Calculated properties

Formula & Symmetry & System & Theory & Binding energy from the Fermi level [eV] & Binding energy shift [eV] & Initial state part of the shift [eV] & Screening part of the shift [eV] \\
\hline
delta-MoN & P6$_3$mc & Mo 3d core electrons, reference: molybdenum, in space group 229 & r²SCAN & 228.50 & 0.60 & 0.72 & -0.12 \\
cobalt germanide CoGe$_2$ & Cmce & Ge 3d core electrons, reference: germanium, in space group 227 & r²SCAN & 28.87 & -0.49 & -0.11 & -0.38 \\